formula  symmetry  theory  principal plasma energy ratio ħω_p,mid/ħω_p,max  solar absorptivity of a planar surface [%]  luminous transmittance in daylight (10 nm film) [%]  −ε′/ε″ (633 nm)  reflectivity at 633 nm [%]  633 nm reflectivity contrast between light polarizations [points]
Er6Ni2Ga  Immm, orthorhombic  r2SCAN  0.83  42  26  0.17  57  10